PBEsol gives tetragonal lead titanate a cell volume V of 63.51 Å³ and a number of atoms in the cell of 5.

PBEsol predicts that Al₅As₂P₂Sb (Imm2, No. 44) has a volume of the unit cell of 459.9 Å³, a number of formula units Z of 2 and a volume per atom of 23.00 Å³.

r2SCAN predicts that Sn₄GeSi₃ (Amm2, No. 38) has a volume of the conventional unit cell of 439.3 Å³ and a number of atoms in the cell of 16.

GAM gives Li₂Cd₂Ti (P4/m, No. 83) (remark: doubtful) a unit cell volume (10 atoms) of 193.2 Å³.

PBE+U gives Dy₂Mn₂O₇ (Fd3̄m, No. 227) a conventional cell volume (Z = 8) of 1008 Å³.

SevenNet-l3i5 (machine-learned potential) predicts that Ca₂AlNbO₆ (Fm3̄m, No. 225) has a cell volume (40 atoms) of 467.6 Å³.

r2SCAN+SOC predicts that Cs₄CdHgBr₂ (Amm2, No. 38) has a unit cell volume of 821.9 Å³ and a number of formula units Z of 2.

PBEsol gives Heusler Au₂TiIn a conventional cell volume (16 atoms) of 282.4 Å³.

r2SCAN gives NaCa₂PdH₅ (I4/mcm, No. 140) a unit cell volume of 469.4 Å³, a number of atoms in the cell of 36 and a volume per atom of 13.04 Å³.

PET-OMAD-S (machine-learned potential) predicts that YGe₃ (Cmcm, No. 63) has a cell volume of 319.9 Å³, a number of atoms in the cell of 16 and a volume per atom of 19.99 Å³.

PBEsol gives Zr₅MoSi₄ (P4/m, No. 83) a unit cell volume (10 atoms) of 174.6 Å³.

MACE-MPA-0 (machine-learned potential) gives Sc₂Co₅NiB₄ (Cmmm, No. 65) a cell volume of 244.6 Å³ and a number of atoms in the cell of 24.

r2SCAN+rVV10 predicts that C₆H₆NO₈PrS (P1̄, No. 2) has a unit cell volume (46 atoms) of 477.5 Å³ and a volume per atom of 10.38 Å³.

r2SCAN predicts that KMgAs (P4/nmm, No. 129) has a volume of the unit cell (Z = 2) of 160.3 Å³ and a volume per atom of 26.72 Å³.

MACE-MPA-0 (machine-learned potential) predicts that FeRh₆Pd (Pmm2, No. 25) (remark: not the ground state) has a unit-cell volume of 113.0 Å³, a number of atoms in the cell of 8 and a volume per atom of 14.13 Å³.

HSE06 gives 3R-copper aluminum oxide a volume of the unit cell (hexagonal axes, 12 atoms) of 119.4 Å³ and a volume per atom of 9.953 Å³.

SevenNet-0 (machine-learned potential) gives PbRuF₆ (R3̄, No. 148) a unit-cell volume (hexagonal axes) of 420.5 Å³ and a number of formula units Z of 3.

B3LYP predicts that MAX-phase Ti₂GeC has a cell volume V (8 atoms) of 108.5 Å³.

PBEsol predicts that TiNbCrN₃ (P3m1, No. 156) has a unit cell volume of 56.52 Å³ and a number of formula units Z of 1.

LDA gives In₄Sb₃P (P4̄3m, No. 215) a volume of the unit cell (8 atoms) of 249.2 Å³.

HSE06 gives Zr₂NbVN₄ (P1, No. 1) a unit-cell volume (8 atoms) of 87.52 Å³.

r2SCAN-L gives MgCd₂HgSeTe₃ (Cm, No. 8) a conventional cell volume of 536.5 Å³, a number of atoms in the cell of 16 and a volume per atom of 33.53 Å³.

r2SCAN predicts that PbHg₄S₅ (I4/mmm, No. 139) has a cell volume (Z = 2) of 444.3 Å³.

r2SCAN gives AgIn₂SbTe₂ (I4̄m2, No. 119) a unit cell volume (Z = 2) of 414.3 Å³ and a volume per atom of 34.52 Å³.

r2SCAN gives HfZrS₄ (Pc, No. 7) a cell volume V (12 atoms) of 240.0 Å³.

BEEF-vdW gives Hf₂ZrTi₃Sn₃ (Amm2, No. 38) a unit cell volume (Z = 2) of 374.6 Å³.

PBE predicts that Ga₂Al₂SbAs₃ (Cm, No. 8) has a conventional cell volume of 402.2 Å³ and a number of formula units Z of 2.

LDA gives B1 silver chloride a cell volume of 153.8 Å³ and a number of formula units Z of 4.

SevenNet-0 (machine-learned potential) gives Hf₃Si₂ (P4/mbm, No. 127) a conventional cell volume (Z = 2) of 181.6 Å³.

HSE06 predicts that Ta₂NbSi₃C₆ (P3m1, No. 156) has a conventional cell volume (12 atoms) of 146.2 Å³.

r2SCAN+rVV10 predicts that Nb₂FePtSn₂ (I4̄2d, No. 122) has a unit cell volume (Z = 4) of 449.6 Å³.

r2SCAN predicts that β-cobalt has a unit-cell volume of 43.30 Å³, a number of atoms in the cell of 4 and a volume per atom of 10.82 Å³.